Computed values

compound, symmetry, system, theory, O adsorption energy (HSE06) [eV]
Pd₅Ca₆, Immm, "(001) surface plane, slab: large", the study of adsorption in HSE06 (starting from r2SCAN's structures), -1.76